DFT results

| Crystal | Space group | Case | Functional | Remark | Result |
|---|---|---|---|---|---|
| monoclinic titanium tantalum fluoride TiTaF7 | C2/m, #12 | - | PET-OMat, harmonic, on a structure that the potential relaxed and DFT didn't | - | minimum optical mode frequency at Γ from a machine-learning force field (MLFF, imaginary modes negative) 74 cm^-1; MLIP highest zone-center phonon frequency without the non-analytical correction 553 cm^-1; minimum phonon frequency over cell-doubling q-points with a machine-learned interatomic potential (negative values denote imaginary frequencies) 31 cm^-1; most negative phonon frequency (MLIP, 0 if no imaginary modes) 0 cm^-1; upper limit of the phonon spectrum predicted by an ML potential 611 cm^-1; average vibrational frequency calculated with a machine-learned force field 293 cm^-1 |
| triclinic copper magnesium vanadium oxide Cu3MgV4O14 | P1, #1 | - | harmonic phonons (r2SCAN+U, with PBEsol+U's Born charges) | - | RMS displacement of Cu along one axis at 298 K (r2SCAN+U) 0.103 Å; centroid of the Cu partial vibrational DOS (r2SCAN+U) 194 cm^-1 |
| R-3m PdCoO2(0001) on P42/m La2Pd2O5(110) | - | - | r2SCAN+rVV10 | this method failed a lab check: work of separation | ideal work of separation (W_sep) 2.34 J/m2 |
| Ti2CF2 | P-3m1 | sheet, 3 layers | r2SCAN+D3(BJ) | - | cleavage energy 0.5 J/m2 |
| orthorhombic ordered Si0.5Ge0.375Sn0.125 | Pmm2, #25 | +1.5% biaxial strain in the (010) plane | GFN1-xTB (tight binding) | - | energy relative to the unstrained structure 4.515 meV/atom; ⟨σ_∥⟩ (tension positive) 1.992 GPa |
| tetragonal La4Cu3O4Se4 | I-42m, #121 | - | DFT (r2SCAN) | - | worst-axis ρ_0λ 178 ×10⁻¹⁶ Ω m² |
| In3GaAlN5 | R3m | - | r2SCAN+D4 | - | m_h* (harmonic average over directions) 0.237 m_e |
| Pt2Ge3(100) [Pnma] with a TiSe2(0001) [P-3m1] overlayer | - | - | r2SCAN+rVV10 | - | minimum interfacial distance 2.61 Å; contact potential 0.744 eV |
| tetragonal ordered Sr0.5Ca0.5CuSi | P4mm, #99 | - | hybrid DFT (HSE06) | - | calculated energy band gap 0.0 eV |
| tetragonal Mn-Al compound MnAl3 | I4/mmm, #139 | - | DFT (r2SCAN) | - | bulk modulus 80 GPa |
| tetragonal RbK2BN2 | I4/mmm, #139 | - | DFT (r2SCAN) | - | DOS effective mass m_d* of the conduction band 0.43 m_e; conduction band effective density of states N_c at 300 K 7.1e+18 per cm³; energy of the next conduction band above the lowest one 2.28 eV; effective mass of holes 3.3 m_e; DOS effective mass m*_DOS (holes) 8.8 m_e; effective density of states at the valence band edge at 300 K 6.5e+20 per cm³ |
| tetragonal lithium platinum germanide Li3PtGe3 | P-4m2, #115 | - | DFT-PBEsol | - | bulk modulus 70 GPa |
| monoclinic Ba3S4I2 | C2/c, #15 | O on the I site | r2SCAN+rVV10 with HSE06 band edges | further charges may be stable | emission linewidth at 300 K for electron capture by the 0 charge state 0.41 eV |
| orthorhombic indium(II) sulfide | Pnnm, #58 | +1.6% biaxial strain in the (001) plane | PET-MAD-S 1.6+D3(BJ) (machine-learned potential) | - | energy relative to the unstrained structure 3.718 meV/atom; ⟨σ_∥⟩ (tension positive) 1.502 GPa |
| F-43m CdTe(111)B on P63/m LaBr3(10-10) | - | - | r2SCAN+rVV10 with HSE06 band edges | - | valence band step from LaBr3 to CdTe 2.38 eV; conduction band step from LaBr3 to CdTe -0.731 eV |
| monoclinic La2Ru2CPb2 | C2/m, #12 | at 0.5 GPa | DFT (r2SCAN) | - | calculated energy band gap 0.0 eV |